Calculated properties

Compound & Symmetry & Method & Average voltage vs. Li down to 0.05 V [V] & Li storage capacity down to 0.05 V [mAh/g] & ΔV/V (Li half-cell, discharged to 0.05 V) [%] \\
\hline
Co5O8 & F-43m & DFT (r2SCAN) & 1.93 & 1015 & 96 \\